DFT results

Compound & Symmetry & Theory & Remark & Result \\
\hline
orthorhombic ZnInAlO4 (zinc indium aluminum oxide) & Imma, orthorhombic & SevenNet-l3i5 (machine-learned potential) & - & unit cell volume 322.6 Å³; number of formula units Z 4 \\
orthorhombic LaGaSb2 (lanthanum gallium antimonide) & C2221, orthorhombic & HSE06+D3 & - & volume of the unit cell (16 atoms) 416.2 Å³ \\
tetragonal WPt intermetallic & P4/mmm, tetragonal & GGA-PBEsol & - & unit cell volume (Z = 1) 30.18 Å³ \\
tetragonal Mn2HF3 & P4/nmm, tetragonal & r2SCAN+U & - & cell volume (Z = 2) 131.0 Å³; volume per atom 10.92 Å³ \\
orthorhombic La2NiGa intermetallic & Amm2, orthorhombic & r2SCAN+rVV10 & - & volume of the conventional unit cell 197.1 Å³; number of formula units Z 2 \\
tetragonal Hf2CoGa8 intermetallic & P4/mmm, tetragonal & r²SCAN & - & unit cell volume (Z = 1) 176.7 Å³ \\
ScCo2 & Fd-3m & PBE+D3 & - & unit cell volume (24 atoms) 315.4 Å³ \\
tetragonal Pr2Ti2O5S2 & I4/mmm, tetragonal & HSE & - & unit cell volume (22 atoms) 346.1 Å³ \\
orthorhombic Ti5Mo3 intermetallic & Cmmm, orthorhombic & SevenNet-0 (machine-learned potential) & - & unit-cell volume (Z = 2) 259.7 Å³ \\
orthorhombic KGaF4 (potassium gallium fluoride) & Cmcm, orthorhombic & r²SCAN & - & conventional cell volume (24 atoms) 352.1 Å³ \\
trigonal Zr2SnPtSe8 (zirconium tin platinum selenide) & P3m1, trigonal & BEEF-vdW & - & cell volume (12 atoms) 330.1 Å³ \\
rhombohedral CrSnS2 (chromium tin sulfide) & R-3m, rhombohedral & HSE & not the ground state & cell volume V (hexagonal axes, 12 atoms) 251.9 Å³; volume per atom 20.99 Å³ \\
tetragonal LiInO2 (lithium indium oxide) & I41/amd, tetragonal & PET-MAD-S 1.6 (machine-learned potential) & - & unit cell volume (16 atoms) 174.4 Å³; volume per atom 10.90 Å³ \\
orthorhombic ordered InP0.25As0.75 & Cmm2, orthorhombic & r2SCAN+D3(BJ)-ATM & - & volume of the unit cell (32 atoms) 878.5 Å³ \\
orthorhombic Ca3Al2Si2 (calcium aluminum silicide) & Immm, orthorhombic & r²SCAN & - & cell volume (Z = 2) 342.7 Å³ \\
orthorhombic HfZr2Ni4Ge4 (hafnium zirconium nickel germanide) & Immm, orthorhombic & r²SCAN & - & cell volume 327.5 Å³; number of atoms in the cell 22 \\